With r2SCAN, we obtain for La(TeO3)Cl in Pnma, #62 a unit cell volume of 530.4 Å³ and a number of atoms in the cell of 24.
Calculations on the sodium iridium fluoride Na2IrF6 in P-31m, #162 with HSE06 yield a cell volume (9 atoms) of 122.0 Å³ and a volume per atom of 13.55 Å³.
With PET-OMat-S (machine-learned potential), we obtain for the tin silicide SnSi11 in C2, #5 a unit cell volume (Z = 2) of 514.7 Å³.
With r2SCAN+rVV10, we obtain for Mg8O7(OH)2 in P-1, #2 a volume of the conventional unit cell (19 atoms) of 168.0 Å³.
With PBEsol, we obtain for Be4TeSe3 in P-43m a unit cell volume (8 atoms) of 145.8 Å³.
Calculations on the strontium copper tantalum sulfide SrCuTaS4 in P21/m, #11 with PBEsol yield a volume of the unit cell (Z = 2) of 350.7 Å³ and a volume per atom of 25.05 Å³.
With r2SCAN, we obtain for the barium calcium zinc arsenide BaCaZnAs2 in Cmc21, #36 a volume of the unit cell (20 atoms) of 535.6 Å³.
Calculations on Na6Si3OS8 in P21/c with r2SCAN+D3 yield a conventional cell volume (Z = 4) of 1521 Å³.
Calculations on intermetallic Fe2PtNi9 in Cmmm, #65 with SevenNet-l3i5 (machine-learned potential) yield a conventional cell volume (Z = 2) of 271.0 Å³.
With r2SCAN, we obtain for intermetallic Ni5IrGa2 in Pbam, #55 a unit cell volume (16 atoms) of 187.4 Å³ and a volume per atom of 11.71 Å³.
With PBE, we obtain for Ta2O5 in I4/mmm a volume of the conventional unit cell of 266.6 Å³ and a number of formula units Z of 2.
With PBE, we obtain for WC-type NbN a cell volume V (Z = 1) of 21.87 Å³.
With mBEEF, we obtain for intermetallic TaTiMoPd in P4mm, #99 a unit-cell volume (Z = 1) of 63.35 Å³.
With PBEsol, we obtain for Ga4AlPAs4 in R3m, #160 a volume of the conventional unit cell (hexagonal axes) of 666.4 Å³, a number of formula units Z of 3 and a volume per atom of 22.21 Å³.
Calculations on intermetallic W2Ru6Al3Ga in I4mm, #107 with PET-MAD-S 1.6 (machine-learned potential) yield a conventional cell volume of 332.1 Å³ and a number of atoms in the cell of 24.
Calculations on intermetallic MgSn3 in P4/mmm, #123 with LDA yield a cell volume of 97.11 Å³, a number of formula units Z of 1 and a volume per atom of 24.28 Å³.
With TM, we obtain for Be2Pr2GeO7 in P-421m, #113 (remark: not the ground state) a volume of the unit cell (Z = 2) of 282.8 Å³ and a volume per atom of 11.78 Å³.
Calculations on FeAl in P4/mmm with r2SCAN yield a cell volume of 25.18 Å³ and a number of atoms in the cell of 2.
Calculations on BaBiCuS2Se in Cmcm, #63 with r2SCAN yield a volume of the unit cell (Z = 4) of 612.0 Å³ and a volume per atom of 25.50 Å³.
With r2SCAN+D3(BJ)+SOC, we obtain for the lithium magnesium gold selenide LiMgAuSe2 in Pccm, #49 a unit cell volume of 217.6 Å³ and a number of formula units Z of 2.
Calculations on CSi7 in Pmm2, #25 with rSCAN yield a conventional cell volume of 137.7 Å³, a number of formula units Z of 1 and a volume per atom of 17.22 Å³.
With PET-OMat-S (machine-learned potential), we obtain for Cs2SnH6 in Fm-3m a volume of the conventional unit cell (36 atoms) of 746.2 Å³ and a volume per atom of 20.73 Å³.
Calculations on Cu3AsS4 in P-43m, #215 with PET-MAD-S 1.6 (machine-learned potential) yield a cell volume V (Z = 1) of 145.5 Å³.
With r2SCAN+rVV10, we obtain for the hafnium nickel silicide HfNi2Si2 in I4/mmm, #139 a unit-cell volume of 132.4 Å³ and a number of atoms in the cell of 10.